DFT results

According to DFT (r2SCAN), MnFeCoAl (space group F-43m) has a magnetic moment of 2.98 μB per formula unit. At the r2SCAN+rVV10 level, Ra2BaTiS5 (space group Fmmm) shows a magnetic moment of 0.00 μB/formula unit. At the DFT (PBEsol) level, FeI3O9 (space group P63) (remark: not the ground state) shows a net magnetisation per formula unit of 5.00 Bohr magnetons. According to HISS, VPt2S4Te2 (space group C2/m) (remark: another spin order may be lower) has a total magnetic moment of 1.83 μB/formula unit. According to DFT (r2SCAN), Mg2TeS (space group Pnma) has a net magnetic moment of 0.00 μB/formula unit. At the DFT (r2SCAN) level, β-potassium tetrafluoroargentate(II) shows a net magnetisation of 1.00 μB per formula unit. According to DFT (r2SCAN), Li2Mn2O3 (space group I4/mmm) (remark: the magnetic order is undecided) has a net moment per formula unit of 0.00 μB. According to DFT (r2SCAN), ZrCoNi6 (space group P4/mmm) (remark: another spin order may be lower) has a net magnetisation per formula unit of 3.99 Bohr magnetons.